{"compound": "Sc₆BaTe₈", "space_group": "P2/m", "method": "r2SCAN", "magnetic moment per formula unit [μB]": 0.00}
{"compound": "GdY3Sc4O12", "space_group": "Pm", "method": "HSE06", "remark": "another spin order may be lower", "magnetic moment per formula unit [μB]": 7.0}
{"compound": "Mo₂NbHg₂KTe₂Se₄", "space_group": "C2", "method": "r2SCAN+rVV10", "magnetic moment per formula unit [μB]": 0.00}
{"compound": "Sc2InS", "space_group": "R-3m", "method": "r2SCAN+rVV10", "magnetic moment per formula unit [μB]": 0.00}
{"compound": "NiZn₂O₄", "space_group": "Cmmm", "method": "r2SCAN", "magnetic moment per formula unit [μB]": 0.8}
{"compound": "Pa₄S₇O", "space_group": "P-43m", "method": "PBEsol", "remark": "another spin order may be lower", "magnetic moment per formula unit [μB]": 3.84}
{"compound": "InCu₂Eu₂", "space_group": "Immm", "method": "PBEsol", "remark": "another spin order may be lower", "magnetic moment per formula unit [μB]": 13.93}
{"compound": "Ga₃Cu₃Te₂I₈", "space_group": "C222", "method": "HSE06+D3", "magnetic moment per formula unit [μB]": 0.00}